Task: estimate the r2SCAN+rVV10 result for the CdAg$_2$SiTe$_2$Se$_2$ (001) surface in C2 (top layer half a layer of Cd, then Te).
Answer: average surface energy 0.43 J/m2 and directionally averaged mean tensile surface stress f 0.2 N/m

Q: What does DFT-r2SCAN give for the (0001) surface of NiPdSi in P-62m (ending in Ni3Si2 over Pd3Si and, on the other side, ending in Pd3Si over Ni3Si2)?
A: The average surface energy is 1.97 J/m2 and the directionally averaged mean tensile surface stress f is 1.6 N/m.

Task: estimate the DFT-r2SCAN result for the (101) surface of Mg7Sn in I4/mmm (ending in Mg over Mg, Mg, Mg, Mg, Mg and Sn and, on the other side, ending in Mg over Sn).
Answer: average surface energy 0.79 J/m2 and directionally averaged mean tensile surface stress f 1.0 N/m

Q: What does DFT-r2SCAN give for the huntite CaMg$_3$C$_4$O$_{12}$ (11$\bar{2}$3) surface (top layer O, then 2 O and C and, on the other side, top layer O, then 2 O, O and Ca)?
A: The average surface energy is 0.77 J/m2, the filled surface-state position with respect to the VB maximum is 0.81 eV, the depth of empty surface states below the conduction band minimum is 0.20 eV and the directionally averaged mean tensile surface stress f is 0.7 N/m.

Task: estimate the DFT-r2SCAN result for the Hf$_8$C$_5$N$_3$ (01$\bar{1}$2) surface in R$\bar{3}$m (top layer Hf$_4$C$_2$N$_2$, then Hf$_4$C$_3$N and, on the other side, top layer Hf$_4$C$_3$N, then Hf$_4$C$_2$N$_2$).
Answer: average surface energy 1.80 J/m2 and directionally averaged mean tensile surface stress f 3.2 N/m

Q: What does DFT-r2SCAN give for the (001) surface of HfCuSi2 in P4/nmm (ending in 2 Cu over Si and, on the other side, ending in Si over Hf)?
A: The average surface energy is 2.07 J/m2 and the directionally averaged mean tensile surface stress f is 1.1 N/m.

Q: What does DFT-r2SCAN give for the Zr$_8$Si (101) surface in I4/mmm (top layer 3 Zr, then 3 Zr and, on the other side, top layer Zr$_2$Si, then 3 Zr)?
A: The average surface energy is 1.77 J/m2 and the directionally averaged mean tensile surface stress f is 1.7 N/m.

Task: estimate the DFT-r2SCAN result for the Pt$_5$MgP (101) surface in P4/mmm (top layer Pt, then Pt and Pt and, on the other side, top layer Pt, then Pt and MgP).
Answer: average surface energy 2.00 J/m2 and directionally averaged mean tensile surface stress f 1.2 N/m

Q: What does DFT-r2SCAN give for the Cr$_4$AlSe$_8$ (311) surface in F$\bar{4}$3m (top layer Cr, then 2 Se (out of 3 Se) and Cr and, on the other side, top layer Se (out of 3 Se), then Se, Al and 2 Cr)?
A: The average surface energy is 0.47 J/m2 and the directionally averaged mean tensile surface stress f is 0.6 N/m.

Q: What does DFT-r2SCAN give for the (110) surface of Cu2In2SeS3 in C2 (ending in Cu over S and, on the other side, ending in Se over In)?
A: The average surface energy is 0.48 J/m2 and the directionally averaged mean tensile surface stress f is 0.1 N/m.

Q: What does DFT-r2SCAN give for the Nb$_3$FeS$_6$ (10$\bar{1}$0) surface in P6$_3$22 (top layer Nb$_2$S$_4$, then FeNb$_2$S$_4$ and, on the other side, top layer FeNb$_2$S$_4$, then FeNb$_2$S$_4$)?
A: The average surface energy is 1.42 J/m2 and the directionally averaged mean tensile surface stress f is 0.1 N/m.

Q: What does DFT-r2SCAN give for the (001) surface of Zr4N3 in I4/mmm (ending in Zr2N over Zr and, on the other side, ending in Zr over 2 N)?
A: The average surface energy is 1.68 J/m2 and the directionally averaged mean tensile surface stress f is 3.8 N/m.

Q: What does DFT-r2SCAN give for the CoLaGe$_3$ (001) surface in I4mm (top layer La, then Ge and, on the other side, top layer Co, then 2 Ge)?
A: The average surface energy is 1.42 J/m2 and the directionally averaged mean tensile surface stress f is -0.1 N/m.

Task: estimate the DFT-r2SCAN result for the InAg$_8$ (110) surface in I4/mmm (top layer Ag$_2$In, then 3 Ag and, on the other side, top layer 3 Ag, then 3 Ag).
Answer: average surface energy 0.92 J/m2 and directionally averaged mean tensile surface stress f 1.2 N/m

Q: What does DFT-r2SCAN give for the quadruple perovskite Mn$_7$BiO$_{12}$ (110) surface in Cm (top layer 2 O, then O)?
A: The average surface energy is 1.04 J/m2 and the directionally averaged mean tensile surface stress f is 2.8 N/m.

Q: What does DFT-r2SCAN give for the RhEuSi$_3$ (101) surface in I4mm (top layer half a layer of Eu, then Si)?
A: The average surface energy is 1.36 J/m2 and the directionally averaged mean tensile surface stress f is 1.6 N/m.

Q: What does DFT-r2SCAN give for the Zn$_3$Ir$_2$NiLa$_3$ (10$\bar{1}$0) surface in P$\bar{6}$2m (top layer half a layer of Zn, then Ir and, on the other side, top layer half a layer of Zn, then LaNiZn)?
A: The average surface energy is 1.03 J/m2 and the directionally averaged mean tensile surface stress f is 0.6 N/m.

Task: estimate the DFT-r2SCAN result for the Cr$_2$YSiC (001) surface in Cmcm (top layer Cr, then C and, on the other side, top layer YSi, then Cr).
Answer: average surface energy 2.11 J/m2 and directionally averaged mean tensile surface stress f 0.8 N/m

Task: estimate the DFT-r2SCAN result for the C1b SnPtMn (111) surface (top layer Sn, then Pt and, on the other side, top layer Mn, then Pt).
Answer: average surface energy 1.04 J/m2 and directionally averaged mean tensile surface stress f -0.6 N/m

Q: What does DFT-r2SCAN give for the Ta$_7$AlN$_8$ (311) surface in Fm$\bar{3}$m (top layer 2 N (out of 3 N), then AlTa (out of AlTa$_3$) and 3 N and, on the other side, top layer 2 Ta (out of AlTa$_3$), then N (out of 3 N) and N)?
A: The average surface energy is 1.67 J/m2 and the directionally averaged mean tensile surface stress f is 3.3 N/m.

Task: estimate the DFT-r2SCAN result for the IrSc$_6$Te$_2$ (0001) surface in P$\bar{6}$2m (top layer Sc$_3$Te$_2$, then Sc$_3$Ir and, on the other side, top layer Sc$_3$Ir, then Sc$_3$Te$_2$).
Answer: average surface energy 1.21 J/m2 and directionally averaged mean tensile surface stress f 0.8 N/m

Task: estimate the r2SCAN+rVV10 result for the ordered GeTe$_{0.5}$Se$_{0.5}$ (001) surface in Pm (top layer Te, then Ge and, on the other side, top layer Ge, then Se).
Answer: average surface energy 0.34 J/m2 and directionally averaged mean tensile surface stress f 0.0 N/m

Q: What does DFT-r2SCAN give for the Sn$_4$Ag$_4$Pr$_3$ (001) surface in Immm (top layer half a layer of Pr, then 2 Ag and, on the other side, top layer half a layer of Pr, then PrSn$_2$)?
A: The average surface energy is 1.10 J/m2 and the directionally averaged mean tensile surface stress f is 0.4 N/m.

Task: estimate the DFT-r2SCAN result for the ZnIr$_3$Sc$_4$ (01$\bar{1}$2) surface in R$\bar{3}$m (top layer half a layer of IrZn, then 2 Sc).
Answer: average surface energy 1.85 J/m2 and directionally averaged mean tensile surface stress f 2.4 N/m

Q: What does DFT-r2SCAN give for the SnLaCa (103) surface in I4/mmm (top layer Ca, then La and, on the other side, top layer La, then Sn)?
A: The average surface energy is 0.99 J/m2 and the directionally averaged mean tensile surface stress f is 0.4 N/m.

Task: estimate the DFT-r2SCAN result for the (010) facet of lithium rhenate(VII) in P$\bar{1}$ (top layer half a layer of O, then LiO (out of Li$_2$ReO$_2$), Re, O and O and, on the other side, top layer O, then LiReO (out of Li$_2$ReO$_2$), half a layer of O and LiO$_4$).
Answer: average surface energy 0.19 J/m2, filled surface-state position with respect to the VB maximum 0.22 eV and directionally averaged mean tensile surface stress f 0.3 N/m

Q: What does DFT-r2SCAN give for the (110) surface of Y11Ni4In9 in Cmmm (ending in Y over YIn and, on the other side, ending in YIn over YIn and In)?
A: The average surface energy is 1.09 J/m2 and the directionally averaged mean tensile surface stress f is 0.9 N/m.

Q: What does DFT-r2SCAN give for the CuZrGeP (001) surface in P4/nmm (top layer 2 Cu, then P and, on the other side, top layer P, then Zr)?
A: The average surface energy is 1.63 J/m2 and the directionally averaged mean tensile surface stress f is 1.2 N/m.

Task: estimate the DFT-r2SCAN result for the (0001) surface of CeMgPt in P-62m (ending in Ce3Pt over Mg3Pt2 and, on the other side, ending in Mg3Pt2 over Ce3Pt).
Answer: average surface energy 1.12 J/m2 and directionally averaged mean tensile surface stress f 1.1 N/m

Q: What does DFT-r2SCAN give for the RuMo$_3$Nb$_4$ (010) surface in Pmmm (top layer Nb$_2$Mo$_2$, then Nb$_2$MoRu and, on the other side, top layer Nb$_2$MoRu, then Nb$_2$Mo$_2$)?
A: The average surface energy is 2.75 J/m2 and the directionally averaged mean tensile surface stress f is 3.1 N/m.

Q: What does DFT-r2SCAN give for the (100) surface of Ba4Hf3TiO12 in Amm2 (ending in TiO2 over BaO and, on the other side, ending in BaO over HfO2, BaO, HfO2, BaO and HfO2)?
A: The average surface energy is 1.24 J/m2, the filled surface-state position with respect to the VB maximum is 0.47 eV and the directionally averaged mean tensile surface stress f is 1.6 N/m.

Q: What does DFT-r2SCAN give for the Co$_5$NiS$_8$ (111) surface in F$\bar{4}$3m (top layer half a layer of Co, then Ni and, on the other side, top layer half a layer of Co, then Co and 3 S)?
A: The average surface energy is 1.13 J/m2 and the directionally averaged mean tensile surface stress f is -0.5 N/m.